Computed values

| Compound | Symmetry | Method | Result |
|---|---|---|---|
| Ta3Mo2Rh | P4/mmm, no. 123 | r²SCAN | unit cell volume 98.56 Å³; number of atoms in the cell 6; volume per atom 16.43 Å³ |
| B2 LuMg | Pm-3m, no. 221 | r²SCAN | unit cell volume 51.38 Å³; number of atoms in the cell 2 |
| ilmenite-type CaPbO3 | R-3, no. 148 | SevenNet-0 (machine-learned potential) | conventional cell volume (hexagonal axes) 451.1 Å³; number of atoms in the cell 30 |
| LiUFe4P4 | Cmmm | GGA-PBEsol | volume of the conventional unit cell 253.9 Å³; number of atoms in the cell 20 |